Calculated properties

According to r2SCAN, tetragonal calcium silver fluoride (CaAgF$_4$) (I4/mcm, tetragonal) has a magnetic moment per atom of 0.0 μ_B/atom.